Calculations on Zn2Sc [#164] with PET-OMAD-S (machine-learned potential) yield a unit-cell volume (6 atoms) of 98.05 Å³ and a volume per atom of 16.34 Å³.